DFT results

Q: What does r2SCAN+U give for FeLi5Ni4O10 (C2/m)?
A: The cell volume V (40 atoms) is 340.8 Å³ and the volume per atom is 8.520 Å³.